Compound; Symmetry; Method; Result
CuTaNbTe4; Pm; r2SCAN meta-GGA; "E above hull 42 meV per atom; cohesive energy of the solid 4.30 eV/atom; electronic density of states at the Fermi level N(E_F) 0.43 per eV per atom; unrenormalized Sommerfeld coefficient γ_0 7.07 mJ/(mol K²); crystallographic density D_x 8.10 g/cm³; formation energy with SOC -0.388 eV/atom"
orthorhombic V5MnRu6; #65; r2SCAN meta-GGA; "E above hull 14 meV per atom; cohesive energy of the solid 5.68 eV/atom; electronic density of states at the Fermi level N(E_F) 0.80 per eV per atom; unrenormalized Sommerfeld coefficient γ_0 22.7 mJ/(mol K²); crystallographic density D_x 9.45 g/cm³"